Simulation summary

r2SCAN run on SiOS [I-43m] finished: unit cell volume = 3554 Å³, number of atoms in the cell = 144, volume per atom = 24.68 Å³
LDA run on Cu3NiZn4 [I4/mmm] finished: unit-cell volume (16 atoms) = 184.2 Å³, volume per atom = 11.51 Å³
rVV10 run on NbTe2 [R3m] finished: unit-cell volume (hexagonal axes) = 251.8 Å³, number of atoms in the cell = 9, volume per atom = 27.98 Å³
r2SCAN+rVV10 run on Ti2PdNi3Al2 [P-4m2] finished: cell volume V (Z = 1) = 104.4 Å³
r2SCAN run on Ba2ZnOsO6 [Fm-3m] finished: unit cell volume (40 atoms) = 530.0 Å³
r2SCAN run on SrIrO4 [Pbcm] finished: cell volume V = 301.2 Å³, number of formula units Z = 4
PBEsol run on LuWN3 [C2/c] finished: volume of the conventional unit cell = 581.3 Å³, number of formula units Z = 8
r2SCAN run on NiY2O4 [I4/mmm] finished: unit cell volume (Z = 2) = 167.3 Å³, volume per atom = 11.95 Å³
r2SCAN+rVV10 run on ThZrSe6 [Pm] finished: unit-cell volume (Z = 1) = 213.1 Å³, volume per atom = 26.64 Å³
PET-OMAD-S (machine-learned potential) run on PtSe [R3m] finished: volume of the conventional unit cell (hexagonal axes) = 340.6 Å³, number of formula units Z = 9
PBE run on Mg2Zn2Si4P3N5 [P1] finished: conventional cell volume = 221.7 Å³, number of formula units Z = 1, volume per atom = 13.86 Å³
optB88-vdW run on CdLa3O [Pm-3m] finished: unit cell volume = 131.1 Å³, number of atoms in the cell = 5, volume per atom = 26.22 Å³